{"compound": "Pr(HCO2)3 (praseodymium formate)", "space_group": "R3m", "method": "DFT (r2SCAN)", "vibrational contribution to the entropy at 50 K [J/(mol K)]": 14, "vibrational contribution to the entropy at 100 K [J/(mol K)]": 57, "vibrational contribution to the entropy at 200 K [J/(mol K)]": 144, "vibrational contribution to the entropy at 298 K [J/(mol K)]": 209, "vibrational contribution to the entropy at 600 K [J/(mol K)]": 351, "vibrational contribution to the entropy at 1000 K [J/(mol K)]": 481}
{"compound": "Y3HfN4", "space_group": "Cmmm", "method": "r²SCAN, quasi-harmonic to first order, at constant pressure, with the electrons' part, if any", "Cp(300 K) from r2SCAN [J/(mol K)]": 166.4}
{"compound": "RbHf2Br9", "space_group": "P2/c", "method": "r²SCAN+rVV10", "Cv (T = 50 K) [J/(mol K)]": 164, "Cv (T = 100 K) [J/(mol K)]": 239, "Cv (T = 200 K) [J/(mol K)]": 281, "Cv (T = 298 K) [J/(mol K)]": 290, "Cv (T = 600 K) [J/(mol K)]": 298, "Cv (T = 1000 K) [J/(mol K)]": 299}
{"compound": "Sr2PdPtBi4", "space_group": "Amm2", "method": "r²SCAN+rVV10", "hull distance [meV per atom]": 57, "crystal binding energy relative to isolated atoms [eV atom⁻¹]": 3.71, "total DOS at the Fermi energy [per eV per atom]": 0.35, "unrenormalized Sommerfeld coefficient γ0 [mJ/(mol K²)]": 6.48, "density [g/cc]": 9.31, "ΔEf with SOC [eV atom⁻¹]": -0.585}
{"compound": "LaCo", "space_group": "P63/mmc", "method": "PBEsol+DMFT", "electronic heat capacity coefficient [mJ/(mol K²)]": 16.790}
{"compound": "ordered NbW1.5Mo0.5", "space_group": "Imma", "method": "DFT (r2SCAN)", "hull distance [meV per atom]": 39, "crystal binding energy relative to isolated atoms [eV atom⁻¹]": 7.11, "total DOS at the Fermi energy [per eV per atom]": 0.44, "unrenormalized Sommerfeld coefficient γ0 [mJ/(mol K²)]": 3.12, "density [g/cc]": 14.01, "ΔEf with SOC [eV atom⁻¹]": -0.035}
{"compound": "Pd4Bi3", "space_group": "I4/mmm", "method": "DFT (r2SCAN)", "hull distance [meV per atom]": 85, "crystal binding energy relative to isolated atoms [eV atom⁻¹]": 3.52, "total DOS at the Fermi energy [per eV per atom]": 0.28, "unrenormalized Sommerfeld coefficient γ0 [mJ/(mol K²)]": 4.62, "density [g/cc]": 12.4, "ΔEf with SOC [eV atom⁻¹]": -0.127}
{"compound": "YNb2Ru3", "space_group": "P4/mmm", "method": "PBEsol+DMFT", "electronic heat capacity coefficient [mJ/(mol K²)]": 16.620}